* monoclinic Pu(SO4)(TeO3) in P21/c: r2SCAN+rVV10 b-axis electron effective mass 42 mₑ
* hexagonal erbium silver silicide ErAgSi in P-62m, conduction electrons: r2SCAN + SOC (remark: The undoped crystal's own electrons and holes change the coefficient by 10 μV/K or more up to 10²⁰ per cm³ at 300 K, up to 10²¹ at 600 K and up to 10²¹ at 900 K, and the second set's often at heavier doping and lower temperature too. Those values hang on the overlap, and on giving electrons and holes the same relaxation time. r2SCAN can close a real gap. In the DFT code and without spin-orbit coupling, HSE06 gives these bands no gap) maximum PF/τ at 300 K 1.7 ×10¹⁰ W/(m K² s), maximum PF/τ at 600 K 4.6 ×10¹⁰ W/(m K² s), maximum PF/τ at 900 K 7.3 ×10¹⁰ W/(m K² s)
* Mg6HfS8 in Fm-3m, holes: HSE06 + SOC maximum power factor divided by relaxation time at 300 K with a Seebeck coefficient magnitude of at least 100 μV/K 13 ×10¹⁰ W/(m K² s)
* monoclinic Zr2CoNi intermetallic in P21/m, P = 4 GPa: r2SCAN meta-GGA wavenumber of the lowest-lying optical phonon at the Brillouin zone centre (negative if imaginary) 94.98 cm-1
* orthorhombic CuCNH2S2 in P212121: r2SCAN meta-GGA (remark: signs depend on the cell's orientation) 41 component of the linear electro-optic tensor r 1.26 pm/V, 52 component of the linear electro-optic tensor r 0.74 pm/V, 63 component of the linear electro-optic tensor r 0.31 pm/V
* KAgPo in P4/nmm: r2SCAN+rVV10 average volume of potassium atoms by Bader partitioning 22.7 Å³, average volume of silver atoms by Bader partitioning 23.3 Å³, average volume of polonium atoms by Bader partitioning 49.3 Å³
* interface between largely disordered Zr3Rh and a-Al2O3, with 2 O/nm² at the interface: r2SCAN meta-GGA (remark: a learned potential made the glass; this method failed its lab check) Φm,eff 3.649 eV
* monoclinic ZrPdPt4 intermetallic in C2/m: r2SCAN meta-GGA ε′(633 nm) -5.9, imaginary part of the dielectric function at 633 nm 22
* SrTiF6·2H2O in P21/c: r2SCAN meta-GGA single-axis rms displacement u_rms (Sr, 0 K) 0.044 Å, single-axis rms displacement u_rms (Ti, 0 K) 0.044 Å, single-axis rms displacement u_rms (O, 0 K) 0.077 Å, single-axis rms displacement u_rms (H, 0 K) 0.155 Å, single-axis rms displacement u_rms (F, 0 K) 0.075 Å
* hexagonal indium manganese oxide InMnO3 in P63/mmc, P = 3 GPa: DFT-LDA average volume per atom 11 Å3/atom
* Fd-3m MgCu2 (100) grown on I-42d ZnSiAs2 (100): r2SCAN+rVV10 closest atomic contact across the interface 2.30 Å, interface dipole -0.39 eV
* hP12-WB2 in P63/mmc: revPBE elastic stiffness c33 664 GPa, elastic stiffness c44 220 GPa, elastic stiffness c66 218 GPa
* cubic cesium silver ruthenium chloride Cs2AgRuCl6 in Fm-3m: r2SCAN+rVV10 enthalpy of formation -1.5 eV per atom
* hexagonal Mg3Y3IrPt2 intermetallic in P-62m, (10-10) facet, t_film = 6.3 Å: DFT (PBEsol) surface energy γ 1.3 J/m²
* monoclinic InSb2Se in C2/m: HSE06 + SOC ratio of electrical conductivity to relaxation time at 300 K without doping 0.072 ×10¹⁸ per Ω m s, ratio of electrical conductivity to relaxation time at 600 K without doping 0.89 ×10¹⁸ per Ω m s, ratio of electrical conductivity to relaxation time at 900 K without doping 2.8 ×10¹⁸ per Ω m s
* orthorhombic scandium ruthenium silicide Sc6Ru5Si in Cmmm: r2SCAN meta-GGA average interband contribution to Im(ε) in the 800–2500 nm range 37
* CdSnP2 chalcopyrite, In on the Cd site, growth conditions giving the lowest defect formation energy: r2SCAN+rVV10 with HSE06 band edges (remark: further charges may be stable) formation energy for EF in the middle of the band gap -0.04 eV
* monoclinic bismuth neptunium bromide BiNpBr6 in C2/m: r2SCAN+rVV10 energy above the ground-state hull 77 meV/atom, cohesive energy 3.35 eV per atom, theoretical density 5.47 g/cm³, formation energy E_f calculated with spin–orbit coupling (SOC) -1.227 eV per atom
* CAl4Cl6O in R3m, at 1 GPa: HSE06+BSE Eb^exc of the direct-exciton ground state 1.380 eV, E_opt (first bright exciton) 2.098 eV
* tetragonal magnesium indium nitride MgInN2 in I-42d: r2SCAN+rVV10 plasma energy along the a direction 2.65 eV, ωp (E ∥ b) 2.65 eV, ωp (E ∥ c) 2.43 eV, free-carrier plasma frequency along the direction where it is highest 2.65 eV
* CsVI3 in P63/mmc: MACE-MPA-0 (machine-learned potential) (remark: not the ground state) wavenumber of the lowest-lying optical phonon at the Brillouin zone centre (negative if imaginary) 19.53 cm-1
* triclinic C16H19ClO2S in P-1: r2SCAN+rVV10 average C Bader charge 0.05 e, average H Bader charge 0.03 e, average O Bader charge -1.25 e, average S Bader charge 1.34 e, average Cl Bader charge -0.26 e
* trigonal Tl2GeAs2Te6 in P-3: r2SCAN+rVV10 Drude plasma energy ħΩ_p 0.41 eV, square root of the mean-square Fermi velocity 1.86 ×10⁵ m/s, ρλ 621 ×10⁻¹⁶ Ω m², lowest plasma frequency ωp 0.39 eV, ħω_p (max) 0.42 eV, figure of merit ρλ along the optimal transport axis 581 ×10⁻¹⁶ Ω m²
* rhombohedral NbSe2H in R3m: r2SCAN+rVV10 mh* (harmonic average over directions) 1.076 mₑ